DFT results

With HSE06 with spin–orbit coupling, we obtain for mobile holes (h⁺) in ordered Ba<sub>0.5</sub>Sr<sub>1.5</sub>Si in Pmc2<sub>1</sub> a Seebeck coefficient at 300 K (doping 1e+18 per cm³) of 421 μV/K, a Seebeck coefficient at 300 K (doping 1e+19 per cm³) of 229 μV/K and a Seebeck coefficient at 300 K (doping 1e+20 per cm³) of 79 μV/K.
Calculations on NiAs-type NiS with PBE yield a spin moment of Ni of 0.00 μB. In the lab, NiS (P63/mmc) shows an ordered moment of 1.7 μB (hexagonal, for Ni, neutron diffraction).
Calculations on La<sub>2</sub>MgO<sub>4</sub> in Cmce with r2SCAN yield a volume of 14 Å³ per atom.
With r2SCAN, we obtain for SrCrRhP<sub>2</sub> in I-4m2 a net moment of 0.0 μB per atom.